Calculated properties

crystal & symmetry & system & functional & remark & result \\
\hline
orthorhombic MnBPO & Pmc21 & - & r2SCAN meta-GGA & - & largest local spin moment inside an integration sphere 3.96 μB; min E(other magnetic orders) − min E(altermagnetic orders) -74 meV per magnetic atom \\
rhombohedral Li4SrP2 & R-3m & - & r2SCAN meta-GGA & - & ω_max 477 1/cm; highest LO phonon frequency at Γ 475 1/cm; average phonon frequency ⟨ω⟩ 271 1/cm; equivalent Debye temperature for the first phonon frequency moment 520 K; width of the widest forbidden frequency range between phonon bands 6 1/cm; vibrational zero-point energy 50.4 meV/atom \\
monoclinic Na3Mg2RuO6 & C2/m & - & r2SCAN meta-GGA & - & E above hull 0.0 meV/atom; energy of cohesion 4.57 eV/atom; mass per unit volume 4.09 g cm⁻³ \\
monoclinic Y5SbSe4 & C2/m & Br_Se defect (site 2 of 2), substitution level 1/20 & HSE06 hybrid DFT & - & DOS within ~0.4 eV of EF 0.428 states/eV per atom \\
cubic RhZr6Br15 & Im-3m & - & HSE06 hybrid DFT & - & theoretical direct gap Eg^dir 1.57 eV; theoretical band gap including spin-orbit coupling 1.52 eV \\
tetragonal CaMgAgGa2 & I-4m2 & - & r2SCAN meta-GGA & - & hyperbolic bandwidth 0.00 eV; mean imaginary dielectric constant ε₂ due to interband transitions at wavelengths of 800 to 2500 nm 21 \\
HfTiGe2O8 & I-4m2 & - & r2SCAN meta-GGA & - & E above hull 110 meV/atom; energy of cohesion 6.05 eV/atom; mass per unit volume 6.25 g cm⁻³; formation energy with SOC -2.588 eV/atom \\
orthorhombic Zr4InN2 & Cmcm & - & r2SCAN meta-GGA & metallic, and in good metals electrons carry most of the heat & B/G 1.78; longitudinal speed of sound 6.27 km s⁻¹; sound velocity vT (shear mode) 3.55 km s⁻¹; average acoustic velocity 3.95 km s⁻¹; Debye temperature (ΘD) 461 K; κL,min 1.1 W/(m K) \\
monoclinic Sr2CdUO6 & P21/c & n-type carriers & HSE06 + SOC & The electrons are so heavy that they may hop rather than move in bands, which the calculation assumes & Seebeck coefficient (1e+18 cm⁻³ doping, 300 K) -802 μV/K; Seebeck coefficient (1e+19 cm⁻³ doping, 300 K) -603 μV/K; Seebeck coefficient (1e+20 cm⁻³ doping, 300 K) -404 μV/K; Seebeck coefficient (1e+21 cm⁻³ doping, 300 K) -200 μV/K \\
LaCuAs2 & Fmm2 & - & r2SCAN meta-GGA & - & mean imaginary dielectric constant ε₂ due to interband transitions at wavelengths of 800 to 2500 nm 9.9 \\
rhombohedral ordered Mg0.5Cd0.5S & R3m & n-type carriers & HSE06 + SOC & - & Seebeck coefficient (1e+18 cm⁻³ doping, 300 K) -301 μV/K; Seebeck coefficient (1e+19 cm⁻³ doping, 300 K) -126 μV/K; Seebeck coefficient (1e+20 cm⁻³ doping, 300 K) -33 μV/K \\
Si23.2Y13.1O59.3N4.5 glass & - & - & a learned potential & - & ρ_mass 3.412 g cm⁻³; number density of atoms 72.813 atoms/nm³; mean coordination number (CN) of cations 4.890 \\